Simulation summary

crystal  symmetry  system  theory  result
Al3CuPt  P3m1  -  EAM (force field)  elastic tensor component C44 21.78 GPa; VRH Poisson's ratio 0.431; isotropic aggregate V_P 3.816 km/s; isotropic aggregate V_S 1.325 km/s; Θ_D (elastic) 178.8 K
GeSSe  P3m1  -1% uniaxial deformation along [0001]  PBE+D3(BJ)  elastic tensor component C44 11.88 GPa; VRH Poisson's ratio 0.271
ordered AlAs0.5Sb0.5  P-4m2  -  PET-OMat-S (machine-learned potential)  elastic tensor component C44 41.84 GPa; VRH Poisson's ratio 0.260; empirically predicted hardness H_V 4.946 GPa; isotropic aggregate V_P 5.099 km/s; isotropic aggregate V_S 2.902 km/s; Θ_D (elastic) 321.1 K
CsCl-type PbLi  -  -  DFT (PBEsol)  elastic tensor component C44 17.27 GPa; VRH Poisson's ratio 0.324; isotropic aggregate V_P 2.596 km/s; isotropic aggregate V_S 1.324 km/s; Θ_D (elastic) 158.5 K
NaN3  R-3m  -  PET-OMat-S (machine-learned potential)  elastic tensor component C44 3.12 GPa; VRH Poisson's ratio 0.349
MoHf3N4  P-6m2  -  SevenNet-0 (machine-learned potential)  elastic tensor component C44 83.93 GPa; VRH Poisson's ratio 0.357; isotropic aggregate V_P 5.434 km/s; isotropic aggregate V_S 2.562 km/s; Θ_D (elastic) 383.1 K
HfWSi  I4mm  -  MACE-MPA-0 (machine-learned potential)  elastic tensor component C44 63.00 GPa; VRH Poisson's ratio 0.343; isotropic aggregate V_P 4.411 km/s; isotropic aggregate V_S 2.157 km/s; Θ_D (elastic) 283.6 K
ZrCo2Si2  I4/mmm  at 5 gigapascals  PET-OMAD-S (machine-learned potential)  elastic tensor component C44 123.0 GPa; VRH Poisson's ratio 0.266; isotropic aggregate V_P 7.211 km/s; isotropic aggregate V_S 4.069 km/s; Θ_D (elastic) 576.0 K
chalcopyrite GaLiTe2  -  -  PET-OMAD-S (machine-learned potential)  elastic tensor component C44 16.68 GPa; VRH Poisson's ratio 0.318; isotropic aggregate V_P 3.031 km/s; isotropic aggregate V_S 1.565 km/s; Θ_D (elastic) 169.2 K
fcc Hf  -  -  DFT (PBEsol)  elastic tensor component C44 66.35 GPa
rock-salt CaSe  Fm-3m  at 6 GPa  DFT (PBEsol)  elastic tensor component C44 27.81 GPa; VRH Poisson's ratio 0.264; isotropic aggregate V_P 5.554 km/s; isotropic aggregate V_S 3.144 km/s; Θ_D (elastic) 366.4 K
TaSbS2  P-6m2  -  PET-OMat-S (machine-learned potential)  elastic tensor component C44 9.68 GPa; VRH Poisson's ratio 0.361